Simulation summary

formula  symmetry  case  theory  emission FWHM at room temperature for hole capture in charge state 0 [eV]
cesium tetrathioarsenate  Pnma, No. 62  S on the As site (S$_{As}$)  r2SCAN+rVV10 with HSE06 band edges  0.52